[DFT-r2SCAN] ScInTeO6 [P-31c]: CBM effective mass = 0.38 m₀
[r2SCAN+rVV10 with HSE06 band edges] P-31m Ta2N(10-10) on R-3c Ga2O3(01-12) (remark: this method failed a lab check: a barrier's change between two metals on one substrate): φ_Bn = 0.552 eV, φ_Bp = 4.08 eV
[vdW-DF2] Ga3BN3P [P3m1], (11-20) surface, 4.8 Å film: surface electron affinity χ = 4.83 eV
[DFT-r2SCAN] Ti2SiC [R-3m] (remark: the crystal is unstable): energy released on reaction with solid magnesium = 1.85 eV per Mg atom
[DFT-r2SCAN] Ca5MgZn6 [Immm]: bare Drude plasma energy = 4.87 eV, minimum unscreened plasma energy over polarizations = 4.36 eV, lowest bulk plasmon energy = 11.75 eV, Q_LSP (−ε′/ε″) at 633 nm = 0.61, solar absorptance of an opaque sample = 28 %, T_lum (film thickness 10 nm) = 37 %
[MS0] HfZr2Ru3 [P4/mmm]: electronic density of states near the Fermi level (within about 0.4 eV) = 0.275 states/eV per atom
[DFT-r2SCAN] MgInN [P-3m1]: magnetization M = 0.00 μ_B/atom
[HSE06's form (at 20% exact exchange) with spin-orbit coupling] Rb5CuO2S [P4/mmm], plane: (1 0 0), donors: 10, acceptors: 10, bias: 0.3, share: 20: calculated difference between the lowest direct and fundamental band gaps (E_dir − E_g) = 0.02 eV, electron density-of-states effective mass on the n side = 0.68 m₀
[DFT-r2SCAN] MoP [P-6m2], +1.2% shear strain between [11-20] and [0001]: electronic density of states near the Fermi level (within about 0.2 eV) = 0.376 states/eV per atom, mean Fermi speed = 6.349 10⁵ m/s, strain energy E_s = 1.144 meV atom⁻¹, σ_shear = 2.114 GPa
[OFR2] MgY3Al2 [P4/mmm] (remark: doubtful: it includes the strain energy of another functional's geometry): formation energy from the elements = -0.35 eV atom⁻¹
[r2SCAN with HSE06 band edges] laurionite-type Pb(OH)I, nitrogen-on-oxygen substitution, in equilibrium with the phases into which the crystal would decompose: formation energy in the +3 charge state with the Fermi level at the valence band maximum = 2.35 eV, formation energy in the +2 charge state with the Fermi level at the valence band maximum = 1.78 eV, formation energy in the +1 charge state with the Fermi level at the valence band maximum = 2.46 eV, formation energy in the 0 charge state with the Fermi level at the valence band maximum = 3.20 eV, formation energy in the -1 charge state with the Fermi level at the valence band maximum = 4.09 eV
[r2SCAN+rVV10] Ba2SrSn2Sb4 [C2/m]: volume-normalised absorption cross-section of a small spherical particle in water over 400–700 nm = 12 μm²/μm³, volume-normalised absorption cross-section of a small spherical particle in water over 700–1350 nm = 6.0 μm²/μm³
[DFT-r2SCAN] Ba2GeO4 [Pnma]: dimensionless Fröhlich coupling strength for electrons = 3.14, binding energy of the electron polaron = 142 meV, polaron mass for electrons = 1.0 m₀, hole Fröhlich coupling constant = 5.98, average LO phonon energy = 43 meV
[r2SCAN+rVV10] In8SbAs7 [F-43m]: vibrational Helmholtz free energy at 50 K = 25 meV atom⁻¹, vibrational Helmholtz free energy at 100 K = 19 meV atom⁻¹, vibrational Helmholtz free energy at 200 K = -5 meV atom⁻¹, vibrational Helmholtz free energy at 298 K = -40 meV atom⁻¹, vibrational Helmholtz free energy at 600 K = -192 meV atom⁻¹, vibrational Helmholtz free energy at 1000 K = -454 meV atom⁻¹
[DFT-r2SCAN] Sr3Ag3Sn [C2/m]: density of states at the Fermi level with spin-orbit coupling = 0.44 per eV per atom
[r2SCAN+U] NiP3O9 [Pbcm]: electric field gradient (EFG) V_zz at nickel nuclei = -8.10 ×10²¹ V/m², EFG asymmetry parameter η at the Ni site = 0.59, magnitude of the Ni quadrupole coupling constant = 31.7 MHz, highest Ni NQR frequency = 16.7 MHz
[DFT-r2SCAN] Gd2NF3 [C2/m]: hole effective mass along b = 0.91 m₀, effective mass of holes in the c direction = 14 m₀
[r2SCAN+U+rVV10] RbBa2Cr2Cl11 [I4/mmm]: E_above_hull = 23 meV atom⁻¹, volumetric mass density = 3.21 g/cc
[DFT-r2SCAN] CaCu2Zn2 [I4/mmm]: bulk resistivity times mean free path along the axis where the product is largest = 13.4 ×10⁻¹⁶ Ω m²
[DFT-r2SCAN] Zr4PdPt [Cmmm]: elastic constant C44 = 67.8 GPa, elastic constant C55 = 64.3 GPa, elastic constant C66 = 67.6 GPa
[r2SCAN+rVV10] Zr2Te3 [C2/c]: plasma frequency ω_p = 3.44 eV, rms electron group velocity at E_F = 4.86 ×10⁵ m/s, resistivity–mean free path product (ρλ) = 21.5 ×10⁻¹⁶ Ω m², minimum plasma frequency = 2.45 eV, maximum plasma frequency = 4.18 eV, ρλ along the most favorable axis = 15.3 ×10⁻¹⁶ Ω m²
[HSE06 with spin–orbit coupling] Rb2Hg2PdBr8 [C2/m], free carriers (electrons): Seebeck coefficient S at T = 300 K and doping concentration 1e+18 cm⁻³ = -659 uV/K, Seebeck coefficient S at T = 300 K and doping concentration 1e+19 cm⁻³ = -460 uV/K, Seebeck coefficient S at T = 300 K and doping concentration 1e+20 cm⁻³ = -261 uV/K, Seebeck coefficient S at T = 300 K and doping concentration 1e+21 cm⁻³ = -61 uV/K
[DFT-r2SCAN] Sr4Zr4O11 [P1] (remark: signs depend on the cell's orientation): piezoelectric stress coefficient e31 = -0.26 C/m², piezoelectric stress coefficient e32 = 0.13 C/m², piezoelectric stress coefficient e33 = -1.70 C/m², piezoelectric stress coefficient e34 = -0.06 C/m², piezoelectric stress coefficient e35 = 0.00 C/m², piezoelectric stress coefficient e36 = -0.15 C/m²
[DFT-r2SCAN] Y2Rh5ZnGa2 [P4/mbm]: intensity reflection coefficient at 450 nm = 45 %, intensity reflection coefficient at 550 nm = 56 %, intensity reflection coefficient at 633 nm = 59 %, intensity reflection coefficient at 650 nm = 59 %
[r2SCAN+U] NbV2O6 [P1]: maximum sphere-projected spin moment = 1.45 Bohr magnetons
[r2SCAN+rVV10] C10H16BrCuN4Se2 [C2/c]: splitting of the top two valence bands = 0.00 eV
[r2SCAN+U+rVV10] Cs2AgCrCl6 [Fm-3m]: E_above_hull = 0.0 meV atom⁻¹, volumetric mass density = 4.06 g/cc
[DFT-HSE06] antiperovskite Rb3OBr: calculated smallest valence-to-conduction band separation at the same k-point = 1.61 eV, calculated electronic band gap E_g with SOC included = 1.60 eV
[r2SCAN+U] MnInVF6 [C2]: vibrational Helmholtz free energy at 50 K = 43 meV atom⁻¹, vibrational Helmholtz free energy at 100 K = 39 meV atom⁻¹, vibrational Helmholtz free energy at 200 K = 21 meV atom⁻¹, vibrational Helmholtz free energy at 298 K = -6 meV atom⁻¹, vibrational Helmholtz free energy at 600 K = -130 meV atom⁻¹, vibrational Helmholtz free energy at 1000 K = -352 meV atom⁻¹
[DFT-PBEsol] CuPdAu2Ni2Sn4 [P3m1], 2 + 2 superlattice: volume = 17.7 A^3/atom
[r2SCAN+rVV10 with HSE06 band edges] cubic Mg3P2(100) grown on tetragonal Si3Ge(110) [diamond structure (100)]: VBM of Mg3P2 relative to Si3Ge = -1.45 eV, CBM of Mg3P2 relative to Si3Ge = -0.05 eV
[r2SCAN+rVV10] KAgMgCl6 [C2]: hole effective mass m_h* at 12° to the [10−1] axis = 2.3 m₀, hole effective mass along b = 10 m₀, hole effective mass m_h* at 12° to the [101] axis = 23 m₀